1. C2H3O3PPb [R-3]: r2SCAN+rVV10 energy above hull 142 meV/atom, cohesive energy 4.75 eV/atom, density 4.07 g/cm³, formation energy with spin-orbit coupling -0.951 eV/atom
2. Eu2BiNbO6 [C2/m]: r²SCAN energy above hull 146 meV/atom, cohesive energy 5.67 eV/atom, density 7.99 g/cm³, formation energy with spin-orbit coupling -2.613 eV/atom
3. AgBi2SbO6 [R3]: r²SCAN energy above hull 71 meV/atom, cohesive energy 3.89 eV/atom, density 8.40 g/cm³, formation energy with spin-orbit coupling -1.089 eV/atom
4. Ag3SeAt [P2_1]: r2SCAN+rVV10 energy above hull 21 meV/atom, density 8.09 g/cm³, formation energy with spin-orbit coupling -0.083 eV/atom, states at Fermi level with spin-orbit coupling 0.003 per eV per atom
5. CdP2O6 [Pbca]: r²SCAN energy above hull 0.0 meV/atom, cohesive energy 4.94 eV/atom, density 3.86 g/cm³; vs measured: CdP2O6 (orthorhombic, P212121): density 3.88 g/cm³ (X-ray diffraction)
6. CH4CsN3 [Pnma]: r2SCAN+rVV10 energy above hull 0.0 meV/atom, cohesive energy 3.99 eV/atom, density 3.24 g/cm³
7. NaScVBr6 [P-31c]: r2SCAN+U+rVV10 energy above hull 14 meV/atom, density 3.96 g/cm³
8. RbK2RhH6 [Fm-3m]: r²SCAN energy above hull 18 meV/atom, cohesive energy 2.58 eV/atom, density 2.94 g/cm³
9. Ag3BiCl7 [Cm]: r2SCAN+rVV10 energy above hull 55 meV/atom, cohesive energy 2.74 eV/atom, density 4.56 g/cm³, formation energy with spin-orbit coupling -0.772 eV/atom
10. AlTe [C2/m]: r2SCAN+rVV10 energy above hull 66 meV/atom, cohesive energy 3.50 eV/atom, density 3.81 g/cm³, formation energy with spin-orbit coupling -0.366 eV/atom
11. Ba2CuCl6 [P21/c]: r2SCAN+rVV10 energy above hull 11 meV/atom, cohesive energy 4.11 eV/atom, density 3.74 g/cm³
12. Bi6WO12 [R-3]: r2SCAN+rVV10 energy above hull 16 meV/atom, cohesive energy 4.64 eV/atom, density 9.38 g/cm³, formation energy with spin-orbit coupling -1.447 eV/atom
13. K4In2Si8O21 [P2_1/c]: r²SCAN energy above hull 0.0 meV/atom, cohesive energy 5.75 eV/atom, density 3.09 g/cm³
14. V2O3F2 [P-1]: r2SCAN+U energy above hull 45 meV/atom, density 4.16 g/cm³
15. SrYAuSe3 [C2/m]: r2SCAN+rVV10 energy above hull 85 meV/atom, cohesive energy 4.69 eV/atom, density 6.61 g/cm³, formation energy with spin-orbit coupling -1.650 eV/atom
16. Ag2Cd3P10 [R3m]: r²SCAN energy above hull 0.0 meV/atom, cohesive energy 3.01 eV/atom, density 4.60 g/cm³